First-principles data

DFT (r2SCAN) predicts that Rh6Be5As [Cmmm] has an ε2 at 0.5 eV excluding the intraband (Drude) term of 25, an ε2 at 0.75 eV excluding the intraband (Drude) term of 18, an ε2 at 1 eV excluding the intraband (Drude) term of 15, an ε2 at 1.25 eV excluding the intraband (Drude) term of 13, an ε2 at 1.5 eV excluding the intraband (Drude) term of 12 and an ε2 at 2 eV excluding the intraband (Drude) term of 13.
DFT (r2SCAN) gives Sr3AgAl4 [Pmmn] an ε2 at 3 eV excluding the intraband (Drude) term of 12 and an ε2 at 5 eV excluding the intraband (Drude) term of 3.8.
DFT (r2SCAN) predicts that Hf6ZrIn [Amm2] has an ε2 at 3 eV excluding the intraband (Drude) term of 12 and an ε2 at 5 eV excluding the intraband (Drude) term of 8.0.
DFT (r2SCAN) gives BaMg6In4 [P-6m2] an ε2 at 3 eV excluding the intraband (Drude) term of 11 and an ε2 at 5 eV excluding the intraband (Drude) term of 2.2.
DFT (r2SCAN) predicts that NiPt4Zn5 [P4/mmm] has an ε2 at 3 eV excluding the intraband (Drude) term of 9.8 and an ε2 at 5 eV excluding the intraband (Drude) term of 7.1.
DFT (r2SCAN) predicts that Dy2Ti3Si4 [P4_12_12] has an ε2 at 3 eV excluding the intraband (Drude) term of 13 and an ε2 at 5 eV excluding the intraband (Drude) term of 11.
DFT (r2SCAN) predicts that Ta2WCr [Fm-3m] has an ε2 at 3 eV excluding the intraband (Drude) term of 19 and an ε2 at 5 eV excluding the intraband (Drude) term of 15.
DFT (r2SCAN) gives SrLa2Pd2 [P4/mbm] an ε2 at 0.5 eV excluding the intraband (Drude) term of 71, an ε2 at 0.75 eV excluding the intraband (Drude) term of 44, an ε2 at 1 eV excluding the intraband (Drude) term of 34, an ε2 at 1.25 eV excluding the intraband (Drude) term of 25, an ε2 at 1.5 eV excluding the intraband (Drude) term of 19 and an ε2 at 2 eV excluding the intraband (Drude) term of 16.